Computed values

When TlF5 (Cm) is calculated with r2SCAN+rVV10 shifted to the HSE06 gap, the static refractive index n(0) is 1.62, the ε_∞ is 2.63, the n at 589 nm is 1.65, the Δn(λ → ∞) is 0.190, the birefringence at 589 nm is 0.204 and the ν_d is 34.
When lintisite (Na₃LiTi₂Si₄O₁₄·2H₂O) is calculated with r2SCAN shifted to the HSE06 gap, the static refractive index n(0) is 1.70, the ε_∞ is 2.88, the n at 589 nm is 1.72, the Δn(λ → ∞) is 0.034, the birefringence at 589 nm is 0.037 and the ν_d is 38.
When CoGa(BO₃)₂ (R-3) is calculated with r2SCAN+U shifted to the HSE06 gap, the static refractive index n(0) is 2.00, the ε_∞ is 3.99, the n at 589 nm is 2.05, the Δn(λ → ∞) is 0.123, the birefringence at 589 nm is 0.137 and the ν_d is 27.
When Zr2Ni2InSb (I-42d) is calculated with r2SCAN shifted to the HSE06 gap, the static refractive index n(0) is 4.65, the ε_∞ is 21.6, the n at 589 nm is 4.46, the Δn(λ → ∞) is 0.021, the birefringence at 589 nm is 0.103 and the threshold energy for direct absorption of 1 per micrometer is 0.65 eV.
We ran r2SCAN shifted to the HSE06 gap on Cu₂SiSeS₂ (Imm2) and found that its static refractive index n(0) is 2.78, its ε_∞ is 7.74, its n at 589 nm is 3.07, its Δn(λ → ∞) is 0.062, its birefringence at 589 nm is 0.267 and its threshold energy for direct absorption of 1 per micrometer is 1.41 eV.
We ran r2SCAN shifted to the HSE06 gap on AgAsOSe (P2₁) and found that its static refractive index n(0) is 2.55, its ε_∞ is 6.52, its n at 589 nm is 2.91, its Δn(λ → ∞) is 0.146, its birefringence at 589 nm is 0.336 and its threshold energy for direct absorption of 1 per micrometer is 2.20 eV.
When RbIn₂PaBr₈ (P2/m) is calculated with r2SCAN+rVV10 shifted to the HSE06 gap, the static refractive index n(0) is 2.06, the ε_∞ is 4.23, the n at 589 nm is 1.98, the Δn(λ → ∞) is 0.174, the birefringence at 589 nm is 0.299 and the threshold energy for direct absorption of 1 per micrometer is 1.90 eV.
When NbP₂O₇ (Pca2₁) is calculated with r2SCAN shifted to the HSE06 gap, the static refractive index n(0) is 1.81, the ε_∞ is 3.27, the n at 589 nm is 1.97, the Δn(λ → ∞) is 0.058, the birefringence at 589 nm is 0.593 and the threshold energy for direct absorption of 1 per micrometer is 1.87 eV.
When Li₃PSe₄ (P-43m) is calculated with r2SCAN+rVV10 shifted to the HSE06 gap, the static refractive index n(0) is 1.90, the ε_∞ is 3.60, the n at 589 nm is 1.96, the ν_d is 20, the threshold energy for direct absorption of 1 per micrometer is 3.81 eV and the calculated optical absorption onset relative to E_g is 0.82 eV.
We ran r2SCAN+rVV10 shifted to the HSE06 gap on Tl₃SeI (P6₃/mmc) and found that its static refractive index n(0) is 2.91, its ε_∞ is 8.49, its n at 589 nm is 3.47, its Δn(λ → ∞) is 0.275, its birefringence at 589 nm is 0.325 and its threshold energy for direct absorption of 1 per micrometer is 1.55 eV.
We ran r2SCAN shifted to the HSE06 gap on Dy₂Cu(SO₄)₂(TeO₃)₂ (P-1) and found that its static refractive index n(0) is 1.77, its ε_∞ is 3.15, its n at 589 nm is 1.79, its Δn(λ → ∞) is 0.085, its birefringence at 589 nm is 0.093 and its ν_d is 56.
When HgCdCl2 (R-3m) is calculated with r2SCAN+rVV10 shifted to the HSE06 gap, the static refractive index n(0) is 2.03, the ε_∞ is 4.13, the n at 589 nm is 2.18, the Δn(λ → ∞) is 0.203, the birefringence at 589 nm is 0.336 and the threshold energy for direct absorption of 1 per micrometer is 2.92 eV.